Crystal, Symmetry, Theory, Cell volume V (26 atoms) [Å³]
monoclinic Ca2Ti2SnO8, C2/m, PBEsol, 331.8